DFT results

[r²SCAN] Al3BC3 (P63/mmc) (remark: without LO-TO splitting): highest Γ-point phonon frequency = 1658 cm⁻¹
[CHGNet 0.3.0 (machine-learned potential)] CdZn4Se4Te (R3m), at 1 GPa (remark: without LO-TO splitting): highest Γ-point phonon frequency = 192 cm⁻¹